DFT results

Compound & Symmetry & Case & Functional & Remark & Result \\
\hline
LuAgSn & P6₃mc & - & r2SCAN & - & ħω_p (intraband, unscreened) 2.23 eV; unscreened plasma energy (minimum over polarisation directions) 1.55 eV; lowest plasmon energy 13.29 eV; α_s (opaque sample) 50 %; daylight transmittance of a 10 nm film 16 %; hyperbolic spectral bandwidth Δ(ħω) 0.00 eV \\
Pd₈₁Si₁₄Cu₅ glass & - & - & r2SCAN & a learned potential made the glass; not converged & Seebeck coefficient at room temperature 0.7 μV K⁻¹ \\
Ce₃PuO₄Cl₄ & P4mm & - & r²SCAN+U & - & opposite-spin valence band edge below the VBM 2.84 eV; CBM offset between the two spin channels 1.00 eV \\
I41/amd YSi2(001) on P63mc ZnS(10-10) [4H polytype] & - & - & r²SCAN+rVV10 with HSE06 band edges & this method failed a lab check: a barrier's change between two metals on one substrate & n-type Schottky barrier 1.78 eV; p-type Schottky barrier 1.66 eV \\
Y₂CSe & R3̄m & - & r²SCAN shifted to the HSE06 gap & - & calculated E_onset − E_g 0.48 eV; direct absorption edge (α = 10 μm⁻¹) 1.19 eV; absorption coefficient at 589 nm from direct transitions 23 per μm; theoretical maximum power conversion efficiency of a 0.5 μm thick solar cell from direct absorption 6.1 % \\
MnCo₂Pd & P4mm & under 9 GPa & AM05 & - & N(E) within ~0.2 eV of E_F 0.949 states/eV per atom; Fermi-surface average of v_F 2.632 10⁵ m/s; DOS spin polarization near E_F -13.00 %; highest spin moment of any atom 3.263 Bohr magnetons \\
Si₂(CN₂)N₂ & Aea2 & N self-interstitial & r²SCAN with HSE06 band edges & - & ZPL energy for hole capture by the -2 charge state 3.43 eV; Franck-Condon shift d_FC for capture of a hole by a center of charge -2 1.01 eV; photoluminescence peak energy for radiative recombination of a valence-band hole with the defect in charge state -2 2.42 eV; photoluminescence linewidth at room temperature for recombination of a valence-band hole with the defect in charge state -2 0.69 eV \\
Rb₃Mn₂Cl₇ & I4/mmm & (101)-oriented surface, terminated by half a plane of Cl, with MnCl, Cl and Rb beneath & r²SCAN+U+rVV10 & - & perpendicular relaxation of the outermost chlorine atoms away from the slab's central plane 0.10 Å \\
LaLuCu2O2Se2 & P4mm & - & optB88-vdW & - & calculated maximum bandgap in the neighbourhood of the Fermi energy 1.085 eV; calculated highest occupied to lowest unoccupied eigenvalue gap 1.085 eV \\
Al₂Si₂O₇ & Pmn2₁ & - & HSE06 & - & net magnetization 0.00 Bohr magnetons per atom \\
KAu(SO₄)₂ & C2/c & - & r2SCAN & - & electron effective mass along [001] 2.4 m₀; effective mass of electrons normal to the (100) plane 32 m₀ \\
Sc₃Cu₄Si₄ & Immm & (114)-oriented surface & PBEsol & - & work function Φ 4.28 eV \\